First-principles data

formula & symmetry & system & functional & surface electron affinity [eV] \\
\hline
BiAlO4 & No. 65 & (331) surface, terminated by O over BiAlO2, from the bulk band edges & DFT-r2SCAN & 7.00 \\
TeSe & No. 19 & (001) surface, 11.2 Å film & DFT-r2SCAN & 4.05 \\